DFT results

crystal	symmetry	functional	mean distance from Mg to its 9 nearest neighbours [Å]
triclinic Hg₄Mg₃CaAs₄	P1	GGA-PBEsol	3.135